Simulation summary

Compound; Space group; Case; Method; Remark; Result
Ag2CuSbTe4; I-42m, no. 121; under uniaxial strain of +1% in the [100] direction; PBEsol; -; average volume per atom 30.3 Å³/atom
Rb2Mg2AsSb; P4mm, no. 99; -; N12; doubtful; εs 13.0
K2ZnSnO4; I-4, no. 82; -; r2SCAN; -; r2SCAN gap without SOC 2.35 eV
a-Si23.6Li12B4.4O59.9; -; -; r²SCAN+rVV10; a learned potential made the glass; "harmonic heat capacity at 100 K 0.306 kJ/(kg K); harmonic heat capacity at 150 K 0.487 kJ/(kg K); harmonic heat capacity at 200 K 0.638 kJ/(kg K); harmonic heat capacity at 250 K 0.763 kJ/(kg K); harmonic heat capacity at room temperature 0.866 kJ/(kg K); harmonic heat capacity at 400 K 1.02 kJ/(kg K)"
Bi3SbTe6; P21/m, no. 11; -; r²SCAN+rVV10; -; "Te 5s PDOS per atom integrated over occupied states 1.9; Te 5s-band center vs. VBM (occupied states) -10.61 eV; Te 5p PDOS per atom integrated over occupied states 4.3; Te 5p-band center vs. VBM (occupied states) -2.11 eV"
CdSe0.371Te0.629; F-43m, no. 216; chemically disordered alloy; HSE06; -; "calculated SOC-corrected band gap 1.23 eV; calculated band gap bowing parameter 0.50 eV"
PbTiO3; C2/m, no. 12; -; r²SCAN+rVV10; -; "effective hole mass for density of states calculations 8.8 m_e; effective density of states in the valence band at room temperature 6.5e+20 cm⁻³; energy separation between the two highest valence bands 0.31 eV"
Pr5B2C5; P4/ncc; -; r2SCAN; metallic, and in good metals electrons carry most of the heat; "ratio of bulk to shear moduli (K/G) 1.66; P-wave velocity VP 5.28 km/s; shear sound velocity 3.05 km/s; vm 3.39 km/s; θD 389 K; minimum lattice thermal conductivity κ_min 0.94 W/mK"
ZnB4O7; Cmcm; holes; HSE06 + spin-orbit coupling; -; "max. power factor/τ (T = 300 K) 9.6 ×10¹⁰ W/(m K² s); max. power factor/τ (T = 600 K) 22 ×10¹⁰ W/(m K² s); max. power factor/τ (T = 900 K) 32 ×10¹⁰ W/(m K² s)"
Ag2PbHgCl6; R3, no. 146; -; r²SCAN+rVV10; -; energy separation between the two highest valence bands 0.00 eV
LiTl8YCu6F24; Pm-3, no. 200; -; PBEsol; -; density 7.42 g cm⁻³
MnSi; Pm-3m, no. 221; -; PBEsol; -; "D(E) averaged from about 0.2 eV below to about 0.2 eV above EF 0.945 states/eV per atom; average Fermi velocity 4.108 10⁵ m/s; Hill shear modulus 121.0 GPa; modulus of elasticity (Hill average) 312.3 GPa; elastic stiffness constant C11 377.2 GPa; elastic stiffness constant C12 183.4 GPa"
Ni2PdF6; P-31m, no. 162; -; r²SCAN+U; -; "depth of the other spin channel's band edge below the valence band maximum 0.15 eV; absolute difference between majority- and minority-spin CBM energies 2.06 eV"
NbS2; -; nanosheet, +1% in-plane uniaxial strain perpendicular to the shortest lattice vector; MS2; -; D(E) averaged from about 0.2 eV below to about 0.2 eV above EF 0.636 states/eV per atom
CaAg2Ga2; P4/nmm, no. 129; -; r2SCAN; -; "mean Bader basin volume V_Bader of Ca 14.9 Å³; mean Bader basin volume V_Bader of Ag 23.8 Å³; mean Bader basin volume V_Bader of Ga 20.0 Å³"
Sr3W2O9; C2/c, no. 15; tungsten-site vacancy; r²SCAN with HSE06 band edges; further charges may be stable; emission bandwidth at room temperature for hole capture by a center of charge -2 0.74 eV
SrZnVF6; P312, no. 149; -; HSE06; -; size of the largest magnetic moment inside any vanadium atomic sphere 2.29 Bohr magnetons
NbCu2; P6/mmm, no. 191; -; r2SCAN; -; calculated energy gap 0.00 eV
wolframite-type ScTaO4; -; -; r2SCAN; -; "shear modulus μ 79.4 GPa; E-modulus 209 GPa; Poisson's coefficient ν 0.32; density 6.89 g cm⁻³; bulk modulus 189 GPa; universal anisotropic index 0.47"
SrFePdAs2; I-4m2, no. 119; -; r2SCAN; -; B0 62 GPa
HfAl8C7; R-3m, no. 166; -; HSE06; -; "calculated minimum direct band gap 1.31 eV; calculated SOC-corrected band gap 0.55 eV; density 4.30 g cm⁻³; energy above the convex hull of competing phases 10 meV per atom"
I4/mcm Nb5Si3(110)/C2/c Lu2SiO5(11-1) stack; -; -; r²SCAN+rVV10 with HSE06 band edges; this method failed a lab check: a barrier's change between two metals on one substrate; "n-type barrier height 1.55 eV; p-type barrier height 4.97 eV"
Cs2TlMo3F12; C2/m, no. 12; -; r²SCAN+U; -; net magnetization 0.10 T
La8C3N; P63mc; -; r2SCAN; -; "intraband plasma frequency 1.31 eV; Fermi-surface rms average of vF 1.98 ×10⁵ m/s; electrical resistivity times electron MFP 65.1 ×10⁻¹⁶ Ω m²; minimum unscreened plasma frequency 0.86 eV; max. plasma freq. 1.49 eV; best-axis ρλ 53.2 ×10⁻¹⁶ Ω m²"
Ba3CaPt2O9; P-3m1, no. 164; -; r2SCAN; -; calculated SOC-corrected band gap 0.00 eV
Ti4MoMn5; P4/mmm; -; r2SCAN; -; "Ti 3d PDOS at EF (states/eV/Ti atom) 0.41; Mo 4d PDOS at EF (states/eV/Mo atom) 0.17; Mn 3d PDOS at EF (states/eV/Mn atom) 0.60"
Ta4NiP; P4/mcc; -; r2SCAN; -; "Ta 5d PDOS at EF (states/eV/Ta atom) 0.73; Ni 3d PDOS at EF (states/eV/Ni atom) 0.49; P 3p PDOS at EF (states/eV/P atom) 0.073"
Ca2PtSi2; C2/m, no. 12; -; r2SCAN; -; "450 nm reflectance 43 %; 550 nm reflectance 39 %; 633 nm reflectance 41 %; 650 nm reflectance 41 %"
FrLuS2; -; thin film exposing the (11-20) face, ~8 Å thick, indexed on the ordered crystal's axes, outermost Fr replaced by Cs; PBEsol; -; "⟨dNN⟩ 2.792 Å; out-of-plane distance between the outermost atoms 6.844 Å; substituent–host NN distance in the slab 3.701 Å"
Ce5Mn2B6; R-3m, no. 166; -; r2SCAN; -; "average Bader charge of Ce 0.70 e; average Bader charge of Mn -0.06 e; average Bader charge of B -0.56 e"
MoRhPt6; C2/m, no. 12; -; r2SCAN; metallic, and in good metals electrons carry most of the heat; "ratio of bulk to shear moduli (K/G) 2.45; P-wave velocity VP 4.80 km/s; shear sound velocity 2.47 km/s; vm 2.76 km/s; θD 334 K; minimum lattice thermal conductivity κ_min 0.89 W/mK"
ZrCuAgAl; F-43m, no. 216; -; r2SCAN; -; B0 132 GPa